Calculated properties

Calculations on TiNiAl₄ (I2₁2₁2₁, orthorhombic) with hybrid DFT (HSE06) (remark: doubtful: it includes the strain energy of another functional's geometry) yield an energy relative to the F222 ordering of -65.19 meV/atom.